Computed values

| compound | space group | system | theory | remark | result |
|---|---|---|---|---|---|
| BeCdHgSe3 | P3m1 | -1% biaxial strain in the (0001) plane | DFT (PBEsol) | doubtful: the gap is so narrow that the bands may be inverted | hole effective mass (harmonic mean over directions) 0.091 m_0 |
| HfCo4Ge6(001) | #121 | film thickness 8.5 Å | HSE06 hybrid DFT | - | calculated energy gap 0.00 eV |
| Na2TiV2S6 | #12 | - | r2SCAN meta-GGA | - | total magnetic moment per atom 0.36 μB per atom |
| CoMnV4O12 | #1 | 300 K | r²SCAN+U | - | intragranular κ_lat along the a axis (grain size 100 nm) 3.1 W m⁻¹ K⁻¹; κL along b in a single 100 nm grain 1.8 W m⁻¹ K⁻¹; lattice thermal conductivity along the c axis within a single 100 nm grain 1.8 W m⁻¹ K⁻¹ |